Calculated properties

compound & symmetry & system & theory & remark & result & measured \\
\hline
alpha-Mg$_{2}$C$_{3}$ & - & at a pressure of 6 GPa & r2SCAN+rVV10 & - & conduction-band effective mass 0.45 mₑ & - \\
LaEuBr$_{4}$ & C2/c & - & r2SCAN+rVV10 & - & average Bader charge of La 1.48 e; average Bader charge of Eu 1.54 e; average Bader charge of Br -0.75 e & - \\
Gd(NO$_{3}$)(OH)$_{2}$ & P2$_{1}$ & - & vdW-DF2 & - & spin moment at the Gd site 6.85 μB & - \\
KNiScS$_{3}$ & P2$_{1}$/m & - & r2SCAN shifted to the HSE06 gap & - & n(0) 2.94; ε$_{∞}$ 8.62; long-wavelength birefringence 1.595; birefringence at a wavelength of 589 nm 1.910; direct absorption onset at α = 1 μm⁻¹ 1.45 eV & - \\
CaSnSeO$_{6}$ & P312 & - & hybrid DFT (HSE06) & - & bulk modulus 113 GPa & - \\
TaNb$_{6}$Au & Pm-3 & - & r2SCAN+SOC & - & volume 18.1 Å³ per atom & - \\
C$_{6}$H$_{6}$GaIO$_{2}$ & P-1 & - & HSE03 & - & calculated smallest direct gap 4.081 eV & - \\
BaCaZnP2 & Cmc21 & at 600 K & r2SCAN+rVV10 & - & phonon frequency at which cumulative κ$_{lat}$ reaches 50% of the total 42 cm⁻¹; phonon frequency at which cumulative κ$_{lat}$ reaches 90% of the total 122 cm⁻¹ & - \\
BaCu$_{2}$P$_{4}$ & Fddd & - & DFT (r2SCAN) & - & K/μ 1.77; longitudinal sound velocity v$_{L}$ 5.38 km s⁻¹; v$_{t}$ 3.05 km s⁻¹; average sound velocity 3.40 km s⁻¹; characteristic Debye temperature Θ 380 K; minimal lattice thermal conductivity (k$_{min}$) 0.91 W/(m·K) & - \\
Rb2LiBi & Cmcm & - & DFT (LDA) & - & volume 37.6 Å³ per atom & - \\
NbMo & Pm-3m & - & HSE12s & - & bulk modulus 240 GPa & - \\
ScCuGe & P-62m & - & DFT (r2SCAN) & without LO-TO splitting & ω$_{max}$(Γ) 290 cm⁻¹ & - \\
Hf2Ni & I4/mcm & - & DFT (PBEsol) & - & lowest zone-center optical phonon frequency (negative if imaginary) 93.82 cm⁻¹ & - \\
MgGa$_{2}$TeSe$_{6}$ & C2/c & - & r2SCAN+rVV10 & - & distance to the convex hull 79 meV atom⁻¹; cohesive energy per atom 3.24 eV per atom; crystallographic density D$_{x}$ 5.11 g/cm^3; energy of formation including the spin-orbit interaction -0.575 eV per atom & - \\
ZrMo$_{6}$O$_{20}$ & P-1 & - & DFT (r2SCAN) & without LO-TO splitting & ω$_{max}$(Γ) 1020 cm⁻¹ & - \\
CrSCl & Pmmn & - & hybrid DFT (HSE06) & doubtful & calculated band gap E$_{g}$ 1.69 eV & - \\
BaGa$_{2}$Ge$_{2}$O$_{8}$ & P2$_{1}$/c & F atom occupying an O lattice site, at (0.43, 0.19, 0.57) on a 4e lattice site & r2SCAN with HSE06 band edges & - & trap level E$_{t}$ − E$_{v}$ (+1/-1) 3.91 eV & - \\
diamond cubic Si & Fd-3m & Te on Si's site next to Te on Si's site & hybrid DFT (HSE06) & shallow levels aren't counted & highest charge state in which the defect is stable 2 e; min. stable charge state 0 e & - \\
MgFeIr$_{4}$Ga$_{2}$ & P4/mmm & - & DFT (r2SCAN) & metallic, and in good metals electrons carry most of the heat & K/μ 2.04; longitudinal sound velocity v$_{L}$ 5.07 km s⁻¹; v$_{t}$ 2.76 km s⁻¹; average sound velocity 3.08 km s⁻¹; characteristic Debye temperature Θ 382 K; minimal lattice thermal conductivity (k$_{min}$) 1.0 W/(m·K) & - \\
BaGeO$_{2}$(OH)$_{2}$ & Cc & - & DFT (r2SCAN) & - & d$_{NN}$(O–H) 1.02 Å; d$_{NN}$(Ge–O) 1.73 Å; d$_{NN}$(Ba–O) 2.65 Å & - \\
Co$_{0.233}$Rh$_{0.767}$Ga & Pm-3m & chemically disordered alloy & DFT (r2SCAN) & - & volume 13.2 Å³ per atom & - \\
NdCuP2 & I-4m2 & - & PET-OMat-S (machine-learned potential) & without LO-TO splitting & ω$_{max}$(Γ) 393 cm⁻¹ & - \\
Mg (0001) [P6$_{3}$/mmc] contact to Zn$_{2}$SiO$_{4}$ (11-20) [R-3] & - & - & r2SCAN+rVV10 with HSE06 band edges & this method failed a lab check: a barrier's change between two metals on one substrate & φ$_{Bn}$ 1.16 eV; φ$_{Bp}$ 3.69 eV & - \\
C12H20N14Ni & P-1 & - & r2SCAN+rVV10 & - & hole effective density of states (Nv) at room temperature 3e+20 per cm³; valence-band separation E$_{v1}$ − E$_{v2}$ within the VBM spin channel 0.04 eV; depth of the opposite-spin valence-band top below the VBM 0.03 eV & - \\
SrLa$_{2}$PbO$_{6}$ & R-3 & - & DFT (PBEsol) & - & lowest zone-center optical phonon frequency (negative if imaginary) 116.8 cm⁻¹; direction-averaged optical dielectric constant 4.668; orientationally averaged refractive index in the long-wavelength limit 2.160; Δn (n$_{e}$ − n$_{o}$) -0.040 & - \\
LiCdGaF$_{6}$ & P-31c & - & DFT (r2SCAN) & - & distance to the convex hull 0.0 meV atom⁻¹; cohesive energy per atom 4.05 eV per atom; crystallographic density D$_{x}$ 4.75 g/cm^3 & - \\
Sc$_{2}$Pd$_{3}$Cu & P-3m1 & - & DFT (r2SCAN) & - & g(E$_{F}$) 0.59 per eV per atom & - \\
Nb$_{3}$Sn & Pm-3n & constrained to the Mo$_{3}$Sn lattice & HSE12 & - & calculated band gap E$_{g}$ 0.00 eV & unstrained Nb3Sn (A15, Pm-3n): band gap 0 eV (a metal, no gap) \\
K$_{2}$Tl$_{2}$P$_{2}$S$_{6}$ & C2/m & - & r2SCAN+rVV10 & - & n-type DOS effective mass 1.4 mₑ; effective density of states at the conduction band edge at room temperature 4.2e+19 per cm³; gap to the next-higher conduction band 0.10 eV; effective mass of holes 1.2 mₑ; DOS effective mass m*$_{DOS}$ (holes) 2.7 mₑ; hole effective density of states (Nv) at room temperature 1.1e+20 per cm³ & - \\
SrRu2SiP & I4mm & - & DFT (LDA) & - & volume 16.9 Å³ per atom & - \\
Ca$_{4}$PtGa$_{3}$ & Pmm2 & - & DFT (r2SCAN) & - & Im ε$_{inter}$ at ħω = 3 eV 7.8; Im ε$_{inter}$ at ħω = 5 eV 5.1 & - \\
Hf$_{5}$FeSb$_{2}$ & I4/mcm & - & DFT (r2SCAN) & - & total magnetic moment per atom 0.32 Bohr magnetons per atom & - \\